Computed values

| Compound | Symmetry | System | Method | Peak relaxation-time-normalized power factor at 900 K with S at least 100 μV K⁻¹ in absolute value [×10¹⁰ W/(m K² s)] |
|---|---|---|---|---|
| GeSb2Te4 | R3m | p-type conduction | HSE06 + spin-orbit coupling | 11 |